Simulation summary

Au3GeP7 [P21/m], electrons by HSE06+SOC => highest power factor over relaxation time (300 K) 3.7 ×10¹⁰ W/(m K² s), highest power factor over relaxation time (600 K) 11 ×10¹⁰ W/(m K² s), highest power factor over relaxation time (900 K) 18 ×10¹⁰ W/(m K² s)
Hf2Ni2GaSb [I-42d], electrons by HSE06+SOC => highest power factor over relaxation time (300 K) 13 ×10¹⁰ W/(m K² s), highest power factor over relaxation time (600 K) 33 ×10¹⁰ W/(m K² s), highest power factor over relaxation time (900 K) 57 ×10¹⁰ W/(m K² s)